crystal  symmetry  case  method  remark  result
monoclinic V₂WI₁₂  C2/m, monoclinic  -  r2SCAN+U+rVV10  -  unsigned on-site spin magnetic moment (V, w/ SOC) 2.04 μB; unsigned on-site spin magnetic moment (W, w/ SOC) 1.54 μB; unsigned on-site spin magnetic moment (I, w/ SOC) 0.11 μB; total spin magnetization with SOC 4.73 μB per formula unit
Zn3MnSe4  P-43m  -  r²SCAN  -  phonon free energy at 50 K 26 meV/atom; phonon free energy at 100 K 21 meV/atom; phonon free energy at 200 K -1 meV/atom; phonon free energy at 298 K -34 meV/atom; phonon free energy at 600 K -180 meV/atom; phonon free energy at 1000 K -433 meV/atom
trigonal In₂Ga₂NSb₃  P3m1, trigonal  +3.6% shear strain between [11-20] and [0001]  PBEsol  without LO-TO splitting  highest phonon wavenumber at q = 0 (without LO–TO splitting) 499 cm⁻¹
monoclinic GaIn₂SbTe₆  Pm, monoclinic  -  r2SCAN+rVV10  doubtful: two programs disagree under rVV10  cell length c 10.42 Å
trigonal SrCaNiF₆  P3̄1c, trigonal  -  r2SCAN+U  -  bulk elastic modulus 67 GPa
NiSeO3  C2/m  -  r2SCAN+U+rVV10  -  average spin moment ms per Ni site including the moments it induces 2 μB
AgHg2GaTe4  I-42m  -  r²SCAN  -  r2SCAN λep at a hole doping of 0.1 h⁺/atom 0.32; logarithmic average frequency of the Eliashberg function α²F(ω) from r2SCAN with 0.1 doped holes per atom 5.5 meV; superconducting critical temperature Tc at a hole doping of 0.1 per atom (anisotropic theory, r2SCAN) 0.0 K; superconducting Tc at 0.1 holes/atom (r2SCAN) 0.0 K
Y2Ge2O7  P43212  -  r²SCAN  -  shear modulus 61 GPa; E-modulus 161 GPa